Simulation summary

Crystal  Space group  Theory  Area-weighted surface energy of the Wulff shape (MLIP-relaxed slabs, no DFT relaxation) [J/m^2]  Area fraction of the dominant facet family in the Wulff shape (MLIP-relaxed slabs, no DFT relaxation) [%]  Wulff shape flatness (MLIP-relaxed slabs, no DFT relaxation)  Elongation of the equilibrium crystal shape from slabs relaxed with a machine-learned potential rather than DFT  Equilibrium morphology sphericity (slabs optimised by ML potential, not by DFT)
SrH2Te2O8  C2/c, No. 15  a learned potential, on slabs that it relaxed and DFT didn't  0.48  40  1.61  1.37  0.86